DFT results

DFT (r2SCAN) run on Hf2ZrZn (space group P2/m, No. 10) finished: permittivity at 633 nm (ε1) = 3.0, permittivity at 633 nm (ε2) = 24
r2SCAN+rVV10 run on C12H8O2N4 (space group C2/m, No. 12) finished: mean Bader basin volume (C) = 9.8 Å³, mean Bader basin volume (H) = 5.5 Å³, mean Bader basin volume (O) = 15.3 Å³, mean Bader basin volume (N) = 12.0 Å³
r2SCAN0, of the electrons alone, at long wavelengths run on BaHf(BO3)2 (space group R-3, No. 148) finished: birefringence = 0.110, refractive index = 1.723
DFT (r2SCAN) run on ZrOsCoGa (space group F-43m, No. 216), on the lattice of ZrFeCoGa finished: mean distance to the nearest neighbour = 2.595 Å, mean distance from the Os site to its 8 nearest neighbours = 2.595 Å
DFT (r2SCAN) run on Cu3Sn(PO4)4 (space group Pm) finished: electron effective mass = 1.40 m_e
DFT (r2SCAN) run on HfMnZn4 (space group F-43m) finished: shear modulus = 60.8 GPa, Young's modulus = 153 GPa, Poisson ratio = 0.26, density = 9.18 g/cm³, hydrostatic bulk modulus = 106 GPa, universal anisotropy index = 0.04
r2SCAN+rVV10 run on Rb2TlBaBr5 (space group Cmc21, No. 36) finished: theoretical least direct gap with spin-orbit coupling = 3.12 eV
DFT (r2SCAN) run on ReAl6 (space group Cmcm) finished: formation energy = -0.21 eV/atom
DFT-PBEsol run on SrTl2SnCl6 (space group R3), Se substituting for Cl (site 2 of 2), 1 in 18 finished: substitution energy = 2.45 eV
r2SCAN+rVV10 run on C9H14O6 (space group P21) finished: electron density of states mass = 19 m_e, effective density of conduction states at 300 K = 2.1e+21 per cm³, distance to the next conduction band = 0.07 eV, hole mass = 9.5 m_e, hole density of states mass = 7.3 m_e, effective density of valence states at 300 K = 4.9e+20 per cm³
r2SCAN+D4 run on C10H4P2S2 (space group P21/c) finished: hole mass (harmonic mean over directions) = 1.653 m_e
r2SCAN+D3(BJ)-ATM run on LaLuSe3 (space group Pnma, No. 62) finished: lowest optical phonon at the zone centre (negative if imaginary) = 28.85 cm⁻¹, mean electronic relative permittivity = 7.292, long-wavelength refractive index (mean over directions) = 2.700
r2SCAN shifted to the HSE06 gap run on B6As (space group R-3m) finished: refractive index at long wavelengths = 2.69, electronic permittivity = 7.22, refractive index at 589 nm = 2.79, birefringence at long wavelengths = 0.074, birefringence at 589 nm = 0.095, Abbe number = 24
r2SCAN + spin-orbit coupling run on TlCr5Se8 (space group C2/m, No. 12) finished: magnetic anisotropy constant = 0.086 MJ/m³, magnetic anisotropy energy = 0.033 meV per magnetic atom, spin magnetisation = 0.57 T
PET-OMAD-S (machine-learned potential) run on Pb2Sn2HgTe5 (space group P1, No. 1) finished: shear modulus (Hill average) = 15.60 GPa, Young's modulus (Hill average) = 41.53 GPa, Poisson's ratio (Hill average) = 0.331, longitudinal speed of sound in a polycrystal = 2.787 km/s, transverse speed of sound in a polycrystal = 1.401 km/s, elastic Debye temperature = 148.7 K
DFT-PBEsol run on Sr2MgAl2In (space group Cm, No. 8) finished: formation energy = -0.27 eV/atom